Simulation summary

r2SCAN+U gives Al2VO4 (Imma) a magnetic moment of 0.00 μB per formula unit. r2SCAN+rVV10 gives NH4In4IBr4 (Cm) a magnetic moment of 0.00 μB per formula unit. r2SCANh gives Bi7Ga16TaS32 (I4) (remark: the magnetic order is undecided) a magnetic moment of 2.00 μB per formula unit. r2SCAN meta-GGA gives Mn5Al2Si3 (P4/nmm) a magnetic moment of 0.02 μB per formula unit. r2SCAN meta-GGA predicts that cubic Cu2S has a magnetic moment of 0.00 μB per formula unit. optB88-vdW predicts that corundum V2O3 (remark: other calculations of this phase find no net moment) has a magnetic moment of 2.20 μB per formula unit. r2SCAN meta-GGA predicts that ScAlBC (P-3m1) has a magnetic moment of 0.00 μB per formula unit. HSE06 hybrid DFT gives In2Mo3O12 (Pbcn) a magnetic moment of 0.00 μB per formula unit. SCAN predicts that LaOs2 (P63/mmc) has a magnetic moment of 0.00 μB per formula unit. r2SCAN meta-GGA gives LuAlF6 (P312) a magnetic moment of 0.00 μB per formula unit. r2SCAN+rVV10 predicts that BAs (R3m) has a magnetic moment of 0.00 μB per formula unit. r2SCAN meta-GGA predicts that Hf2CuSi3 (P63/mmc) has a magnetic moment of 0.00 μB per formula unit. r2SCAN meta-GGA gives WBe2 (Fd-3m) a magnetic moment of 0.00 μB per formula unit. DFT (PBEsol) predicts that VNbO4 (I-4m2) (remark: another spin order may be lower) has a magnetic moment of 1.85 μB per formula unit. r2SCAN meta-GGA gives MgHfPd (P4/nmm) a magnetic moment of 0.00 μB per formula unit. r2SCAN+U gives γ-Fe2SiO4 a magnetic moment of 0.00 μB per formula unit. r2SCAN meta-GGA predicts that Ba3Sr2LaTi6H6O12 (P-6m2) (remark: the magnetic order is undecided) has a magnetic moment of 0.00 μB per formula unit. r2SCANh gives double perovskite Ca2TiSiO6 a magnetic moment of 0.00 μB per formula unit. r2SCAN+rVV10 gives Zn2PF (P21) a magnetic moment of 0.00 μB per formula unit. r2SCAN+U predicts that AgFe2F3 (C2) has a magnetic moment of 0.00 μB per formula unit. r2SCAN+U predicts that LiFe2Rh3O8 (R3m) has a magnetic moment of 0.00 μB per formula unit. HSE03 predicts that Ir2MnAl (P4/mmm) (remark: other calculations of this phase find no net moment) has a magnetic moment of 4.50 μB per formula unit. DFT (PBE) gives TlAlF4 (I4/mcm) a magnetic moment of 0.00 μB per formula unit. HSE06+D3 predicts that GaTeI (Pnnm) has a magnetic moment of 0.00 μB per formula unit. r2SCAN+U gives MnSbOF5 (P1) a magnetic moment of 0.00 μB per formula unit. r2SCAN meta-GGA predicts that Y7Ir6 (R-3m) has a magnetic moment of 0.00 μB per formula unit. TPSS predicts that ZrFe6SiGe5 (P-6m2) (remark: another spin order may be lower) has a magnetic moment of 8.49 μB per formula unit. DFT (PBEsol) predicts that MnRhPtZn (F-43m) (remark: other calculations of this phase find no net moment) has a magnetic moment of 4.2 μB per formula unit. r2SCAN meta-GGA predicts that rhombohedral perovskite LaAlO3 has a magnetic moment of 0.00 μB per formula unit. r2SCAN+rVV10 predicts that Pr4PdO7 (C2/m) (remark: 4f moments left out) has a magnetic moment of 0.00 μB per formula unit. r2SCAN+rVV10 predicts that Zr4TiTe8 (C2/m) has a magnetic moment of 0.00 μB per formula unit. r2SCAN meta-GGA gives CsMgAlH6 (Imma) a magnetic moment of 0.00 μB per formula unit.